Calculated properties

At the r²SCAN+rVV10 level, tetragonal Ca2LaAl3Sn2O12 (I4_1/acd, no. 142) shows a magnetic moment of 0.00 μB per formula unit.
According to r²SCAN+U, rhombohedral AlMoO3 (R-3, no. 148) has a magnetic moment of 0.00 μB/formula unit.
At the rev-vdW-DF2 level, rhombohedral HSi2O3Br (R3, no. 146) shows a total magnetization per formula unit of 0.00 μB.
According to r²SCAN+rVV10, trigonal CoGaTaS5 (P-3m1, no. 164) (remark: the magnetic order is undecided) has a net magnetic moment of 1.22 μB per formula unit.
At the PBEsol level, orthorhombic ScTiRuB2 (Pmc2_1, no. 26) shows a magnetic moment of 0.00 μB per formula unit.
At the r²SCAN+rVV10 level, rhombohedral Co2NiAl2 (R3m, no. 160) (remark: another spin order may be lower) shows a magnetic moment per formula unit of 2.69 μB.
According to r2SCAN, monoclinic Ba2Zn2BrF7 (P2_1/m, no. 11) has a magnetic moment per formula unit of 0.00 μB.
At the PBEsol level, hexagonal Mg2Ir3Zn (P6_3/mmc, no. 194) shows a magnetic moment of 0.00 μB per formula unit.
According to r2SCAN, tetragonal TaNbOs8 (P4/m, no. 83) has a net magnetic moment of 0.00 μB per formula unit.
According to PBEsol, trigonal TiCrTe2 (P-3m1, no. 164) (remark: other calculations of this phase find no net moment) has a net magnetisation of 3.89 μB per formula unit.
At the r2SCAN level, orthorhombic Na4HgTl (Fmmm, no. 69) shows a magnetic moment of 0.00 μB/formula unit.
According to LDA, tetragonal Pb2FeTaO6 (P4/mmm, no. 123) (remark: not the ground state) has a net magnetisation of 3.51 μB per formula unit.
According to r2SCAN, orthorhombic Fe2AlB2 (Pbam, no. 55) has a total magnetization per formula unit of 2.99 μB.
According to optB86b-vdW, A15 Cr3Ga has a net magnetic moment of 0.00 μB per formula unit.
At the r²SCAN+rVV10 level, orthorhombic LaPdIn4 (Cmcm, no. 63) shows a magnetic moment of 0.00 μB/formula unit.
According to r²SCAN+rVV10, monoclinic In3AsS6 (C2/c, no. 15) has a net moment of 0.00 μB/formula unit.
According to HSEsol, orthorhombic TlCuZrTe3 (Cmcm, no. 63) has a magnetic moment of 0.00 μB/formula unit.
At the r2SCAN level, K6Si2O7 (P21/c) shows a magnetic moment of 0.00 μB per formula unit.
According to PBE+U, tetragonal Mg6CuMnO8 (P4/mmm, no. 123) has a magnetic moment per formula unit of 4.3 μB.
At the r2SCAN level, orthorhombic Ba3ZnO (Cmcm, no. 63) shows a net moment per formula unit of 0.00 μB.
According to r2SCAN, InIr3S6 (Pc) has a total magnetic moment of 0.00 μB per formula unit.
At the r²SCAN+U level, orthorhombic Fe2P2O7 (Pmn2_1, no. 31) shows a total spin moment per formula unit of 0.00 μB.
According to r²SCAN+rVV10, triclinic Al(NO3)2F (P-1, no. 2) has a total magnetic moment of 0.00 μB/formula unit.
At the r2SCAN level, hexagonal CoZn3 (P6_3/mmc, no. 194) shows a net magnetic moment of 0.00 μB/formula unit.
According to r2SCAN, trigonal LiNiGaCl6 (P-31c, no. 163) (remark: not the ground state) has a total magnetization per formula unit of 2.00 μB.
At the r²SCAN+rVV10 level, monoclinic Rb2AgAu3I8 (C2/c, no. 15) shows a total magnetization per formula unit of 0.00 μB.
At the PBE level, cubic MnRhNiSi (F-43m, no. 216) (remark: another spin order may be lower) shows a total spin moment per formula unit of 4.12 μB.
At the PBE+U level, GdWFe11 (Imm2) (remark: another spin order may be lower) shows a magnetic moment of 13.81 μB per formula unit.
At the r2SCAN level, trigonal MoIrPd (P-3m1, no. 164) shows a total magnetization per formula unit of 0.00 μB.
According to r2SCAN, orthorhombic CoNi5Si3 (Amm2, no. 38) has a total spin moment of 0.84 μB per formula unit.
At the r2SCAN level, rhombohedral HfTi2Cr2N5 (R3m, no. 160) (remark: doubtful; another spin order may be lower) shows a total magnetic moment of 4.19 μB/formula unit.
According to r2SCAN, CsCl-type BeCo has a magnetic moment of 0.49 μB per formula unit.